{"compound": "H₃S₂", "space_group": "P1", "method": "r²SCAN+rVV10", "effective mass of electrons [m0]": 0.74}
{"compound": "Al₂O₂Se", "space_group": "Cmc2₁", "method": "r²SCAN+rVV10", "calculated density [g/cm3]": 3.57, "decomposition energy ΔE_d (compound minus competing phases) [meV/atom]": 102, "E_coh [eV atom⁻¹]": 5.65}
{"compound": "LiAsTe2", "space_group": "R-3", "method": "r²SCAN", "shear modulus [GPa]": 8, "Young's modulus (Y) [GPa]": 20}
{"compound": "magnesium cadmium oxide MgCdO₂", "space_group": "Pmmn", "method": "r²SCAN", "cadmium 4d occupation number per atom": 9.9, "DOS-weighted average of E − E_VBM over occupied Cd 4d states [eV]": -6.86, "oxygen 2p occupation number per atom": 5.4, "DOS-weighted average of E − E_VBM over occupied O 2p states [eV]": -2.17}